DFT results

## Mg$_8$Pd (I4/mmm)
r2SCAN results
density of states at the Fermi level: 0.30 per eV per atom

## CrMg$_6$O$_8$ (Fm$\bar{3}$m)
r2SCAN+U results
mean local plus induced spin moment per Cr atom: 2 Bohr magnetons